Simulation summary

LiRh3 [Imm2] by DFT (r2SCAN) → conventional cell volume (Z = 2) 105.8 Å³, volume per atom 13.23 Å³
LaSnP2 [P4/mmm] by PET-OMAD-S (machine-learned potential) → conventional cell volume (Z = 1) 98.67 Å³, volume per atom 24.67 Å³
trigonal SiC [P3m1] by hybrid DFT (HSE06) → conventional cell volume 102.8 Å³, number of atoms in the cell 10, volume per atom 10.28 Å³
Y2Cu2In [P4/mbm] by DFT (PBEsol) → conventional cell volume 204.1 Å³, number of atoms in the cell 10
tetragonal WTeO<sub>6</sub> [P4mm] by DFT (PBE) → conventional cell volume 111.3 Å³, number of atoms in the cell 8
MoRb₄Se₄ [P4̄3m, no. 215] by DFT (PBE) → conventional cell volume (Z = 1) 345.6 Å³
cubic LaN<sub>2</sub> [Fm-3m] by DFT-LDA → conventional cell volume 185.4 Å³, number of atoms in the cell 12
hexagonal Zn<sub>4</sub>AuY [P6/mmm] by PET-OMAD-S (machine-learned potential) → conventional cell volume 101.1 Å³, number of atoms in the cell 6
tetragonal AlPb<sub>2</sub>Ir<sub>3</sub> [P4/mmm] by DFT (PBEsol) → conventional cell volume (6 atoms) 101.9 Å³, volume per atom 16.99 Å³
tetragonal AlNa<sub>3</sub>F<sub>6</sub> [I4/mmm] by DFT (PBEsol) → conventional cell volume (20 atoms) 290.1 Å³
cubic antiperovskite SnCa<sub>3</sub>O by r2SCAN+rVV10 → conventional cell volume 110.5 Å³, number of atoms in the cell 5
monoclinic GaSrO [P2<sub>1</sub>/m] by DFT (r2SCAN) → conventional cell volume (12 atoms) 214.0 Å³
hexagonal NiZr<sub>6</sub>Te<sub>2</sub> [P-62m] by MACE-MPA-0 (machine-learned potential) → conventional cell volume (Z = 1) 189.3 Å³
cubic LiH [Fm-3m] by r2SCAN0 → conventional cell volume 63.68 Å³, number of formula units Z 4
monoclinic GaInB<sub>2</sub>As<sub>4</sub> [Cm] by SCAN → conventional cell volume 301.1 Å³, number of formula units Z 2
tetragonal AgCu<sub>7</sub> [P4/mmm] by DFT (r2SCAN) → conventional cell volume 97.52 Å³, number of formula units Z 1